Compound	Symmetry	Theory	Result
Na2LiCrCl6	R3	r²SCAN+U	Cr atomic magnetic moment μ(Cr) 2.75 μ_B
Mn2Fe5SiB2	P4/mbm	r2SCAN	Mn atomic magnetic moment μ(Mn) 3.51 μ_B
rhombohedral CuSb3P6O24	R3	r2SCAN	Cu atomic magnetic moment μ(Cu) 1.15 μ_B
tetragonal In4Rh5Mn	P4/mmm	r2SCAN	Mn atomic magnetic moment μ(Mn) 4.04 μ_B
hexagonal rubidium copper trichloride	P63/mmc	r²SCAN+rVV10	Cu atomic magnetic moment μ(Cu) 0.57 μ_B; Cl atomic magnetic moment μ(Cl) 0.12 μ_B
monoclinic NpTl2Cs3Se6	C2/m	r²SCAN+rVV10	Tl atomic magnetic moment μ(Tl) 0.05 μ_B; Np atomic magnetic moment μ(Np) 3.08 μ_B
rhombohedral Fe3Mo2Ge	R-3m	r2SCAN	Mo atomic magnetic moment μ(Mo) 0.06 μ_B; Fe atomic magnetic moment μ(Fe) 2.63 μ_B; Ge atomic magnetic moment μ(Ge) -0.06 μ_B
C15 Co2Sc	-	r2SCAN	Sc atomic magnetic moment μ(Sc) -0.43 μ_B; Co atomic magnetic moment μ(Co) 1.53 μ_B